Simulation summary

Sr-Pd-In compound SrPd2In3 (space group C2/m) by r2SCAN -> plasma frequency 4.00 eV, √⟨v_F²⟩ 6.01 ×10⁵ m/s, λ × ρ0 19.7 ×10⁻¹⁶ Ω m², ωp,min 2.77 eV, ħω_p (max) 5.19 eV, product of resistivity and electron mean free path along the most favourable axis 12.3 ×10⁻¹⁶ Ω m²
Cu6Ga6Sn (space group Immm) by r2SCAN -> plasma frequency 6.80 eV, √⟨v_F²⟩ 9.16 ×10⁵ m/s, λ × ρ0 10.5 ×10⁻¹⁶ Ω m², ωp,min 6.65 eV, ħω_p (max) 6.91 eV, product of resistivity and electron mean free path along the most favourable axis 10.3 ×10⁻¹⁶ Ω m²
Sr3Mg2Bi4 (space group C2/m) by r2SCAN+rVV10 -> plasma frequency 1.56 eV, √⟨v_F²⟩ 4.33 ×10⁵ m/s, λ × ρ0 95.6 ×10⁻¹⁶ Ω m², ωp,min 0.78 eV, ħω_p (max) 2.04 eV, product of resistivity and electron mean free path along the most favourable axis 60.4 ×10⁻¹⁶ Ω m²
U4As3N4 (space group Amm2) by r2SCAN -> plasma frequency 2.41 eV, √⟨v_F²⟩ 2.79 ×10⁵ m/s, λ × ρ0 38.0 ×10⁻¹⁶ Ω m², ωp,min 0.93 eV, ħω_p (max) 3.92 eV, product of resistivity and electron mean free path along the most favourable axis 20.3 ×10⁻¹⁶ Ω m²
CaSn (space group Cmcm) by r2SCAN -> plasma frequency 2.92 eV, √⟨v_F²⟩ 4.95 ×10⁵ m/s, λ × ρ0 31.7 ×10⁻¹⁶ Ω m², ωp,min 2.31 eV, ħω_p (max) 3.23 eV, product of resistivity and electron mean free path along the most favourable axis 25.0 ×10⁻¹⁶ Ω m²
Zr-Co-Zn compound Zr5Co4Zn (space group P4/mmm) by r2SCAN -> plasma frequency 2.67 eV, √⟨v_F²⟩ 3.39 ×10⁵ m/s, λ × ρ0 26.6 ×10⁻¹⁶ Ω m², ωp,min 1.20 eV, ħω_p (max) 3.15 eV, product of resistivity and electron mean free path along the most favourable axis 19.4 ×10⁻¹⁶ Ω m²
Pd-Bi compound Pd5Bi3 (space group Cmcm) by r2SCAN -> plasma frequency 3.66 eV, √⟨v_F²⟩ 4.30 ×10⁵ m/s, λ × ρ0 17.4 ×10⁻¹⁶ Ω m², ωp,min 3.29 eV, ħω_p (max) 3.96 eV, product of resistivity and electron mean free path along the most favourable axis 14.9 ×10⁻¹⁶ Ω m²
Y-In-Ga compound Y6In2Ga (space group P-62m) by r2SCAN -> plasma frequency 2.64 eV, √⟨v_F²⟩ 3.60 ×10⁵ m/s, λ × ρ0 27.7 ×10⁻¹⁶ Ω m², ωp,min 1.18 eV, ħω_p (max) 4.26 eV, product of resistivity and electron mean free path along the most favourable axis 11.0 ×10⁻¹⁶ Ω m²
Cu2AlGeTe4 (space group I-42m) by r2SCAN+rVV10 -> plasma frequency 2.28 eV, √⟨v_F²⟩ 4.16 ×10⁵ m/s, λ × ρ0 40.5 ×10⁻¹⁶ Ω m², ωp,min 1.00 eV, ħω_p (max) 2.71 eV, product of resistivity and electron mean free path along the most favourable axis 29.3 ×10⁻¹⁶ Ω m²
CuAgSb (space group F-43m) by r2SCAN -> plasma frequency 6.97 eV, √⟨v_F²⟩ 10.5 ×10⁵ m/s, λ × ρ0 10.8 ×10⁻¹⁶ Ω m²
lanthanum nickel boride LaNi3B (space group Imma) by r2SCAN -> plasma frequency 2.09 eV, √⟨v_F²⟩ 2.18 ×10⁵ m/s, λ × ρ0 27.4 ×10⁻¹⁶ Ω m², ωp,min 1.86 eV, ħω_p (max) 2.38 eV, product of resistivity and electron mean free path along the most favourable axis 22.2 ×10⁻¹⁶ Ω m²
Y-Sc compound Y3Sc7 (space group C2/m) by r2SCAN -> plasma frequency 1.94 eV, √⟨v_F²⟩ 1.83 ×10⁵ m/s, λ × ρ0 28.2 ×10⁻¹⁶ Ω m², ωp,min 1.42 eV, ħω_p (max) 2.16 eV, product of resistivity and electron mean free path along the most favourable axis 21.9 ×10⁻¹⁶ Ω m²
Sr-Au-In compound Sr2AuIn6 (space group P-3m1) by r2SCAN -> plasma frequency 4.83 eV, √⟨v_F²⟩ 7.18 ×10⁵ m/s, λ × ρ0 15.8 ×10⁻¹⁶ Ω m², ωp,min 4.51 eV, ħω_p (max) 4.98 eV, product of resistivity and electron mean free path along the most favourable axis 15.0 ×10⁻¹⁶ Ω m²
strontium gold nitride Sr6Au3N (space group P21/c) by r2SCAN -> plasma frequency 1.35 eV, √⟨v_F²⟩ 2.41 ×10⁵ m/s, λ × ρ0 71.5 ×10⁻¹⁶ Ω m², ωp,min 1.24 eV, ħω_p (max) 1.51 eV, product of resistivity and electron mean free path along the most favourable axis 60.5 ×10⁻¹⁶ Ω m²
Pd-Pt-Sn compound Pd2PtSn8 (space group P-1) by r2SCAN -> plasma frequency 3.79 eV, √⟨v_F²⟩ 5.42 ×10⁵ m/s, λ × ρ0 20.2 ×10⁻¹⁶ Ω m², ωp,min 3.37 eV, ħω_p (max) 4.10 eV, product of resistivity and electron mean free path along the most favourable axis 17.6 ×10⁻¹⁶ Ω m²
lanthanum magnesium phosphide LaMg5P4 (space group P-3m1) by r2SCAN -> plasma frequency 2.60 eV, √⟨v_F²⟩ 6.08 ×10⁵ m/s, λ × ρ0 44.3 ×10⁻¹⁶ Ω m², ωp,min 0.25 eV, ħω_p (max) 3.18 eV, product of resistivity and electron mean free path along the most favourable axis 29.6 ×10⁻¹⁶ Ω m²
YFeRuGe2 (space group I-4m2) by r2SCAN -> plasma frequency 2.54 eV, √⟨v_F²⟩ 2.86 ×10⁵ m/s, λ × ρ0 24.2 ×10⁻¹⁶ Ω m², ωp,min 2.52 eV, ħω_p (max) 2.54 eV, product of resistivity and electron mean free path along the most favourable axis 23.6 ×10⁻¹⁶ Ω m²
V-Rh-Sn compound V6RhSn (space group Pm-3) by r2SCAN -> plasma frequency 2.43 eV, √⟨v_F²⟩ 1.87 ×10⁵ m/s, λ × ρ0 17.2 ×10⁻¹⁶ Ω m²
Ba-Ca compound Ba5Ca6 (space group Immm) by r2SCAN -> plasma frequency 1.30 eV, √⟨v_F²⟩ 2.16 ×10⁵ m/s, λ × ρ0 68.4 ×10⁻¹⁶ Ω m², ωp,min 1.11 eV, ħω_p (max) 1.44 eV, product of resistivity and electron mean free path along the most favourable axis 56.8 ×10⁻¹⁶ Ω m²
Y4CuC2S (space group P-6m2) by r2SCAN -> plasma frequency 2.05 eV, √⟨v_F²⟩ 3.41 ×10⁵ m/s, λ × ρ0 39.8 ×10⁻¹⁶ Ω m², ωp,min 1.30 eV, ħω_p (max) 2.34 eV, product of resistivity and electron mean free path along the most favourable axis 30.8 ×10⁻¹⁶ Ω m²
delta-tantalum(III) nitride (space group Fm-3m) by r2SCAN -> plasma frequency 10.62 eV, √⟨v_F²⟩ 10.9 ×10⁵ m/s, λ × ρ0 4.91 ×10⁻¹⁶ Ω m²
lanthanum lutetium sulfide La2LuS3 (space group P-3m1) by r2SCAN -> plasma frequency 5.06 eV, √⟨v_F²⟩ 6.88 ×10⁵ m/s, λ × ρ0 14.3 ×10⁻¹⁶ Ω m², ωp,min 4.82 eV, ħω_p (max) 5.51 eV, product of resistivity and electron mean free path along the most favourable axis 12.9 ×10⁻¹⁶ Ω m²
strontium iridium oxide SrIrO3 (space group Cmcm) by r2SCAN -> plasma frequency 1.46 eV, √⟨v_F²⟩ 1.93 ×10⁵ m/s, λ × ρ0 46.5 ×10⁻¹⁶ Ω m², ωp,min 0.14 eV, ħω_p (max) 2.33 eV, product of resistivity and electron mean free path along the most favourable axis 18.2 ×10⁻¹⁶ Ω m²
Ti8AlSb2 (space group C2/m) by r2SCAN -> plasma frequency 1.32 eV, √⟨v_F²⟩ 1.55 ×10⁵ m/s, λ × ρ0 47.2 ×10⁻¹⁶ Ω m², ωp,min 1.26 eV, ħω_p (max) 1.39 eV, product of resistivity and electron mean free path along the most favourable axis 42.7 ×10⁻¹⁶ Ω m²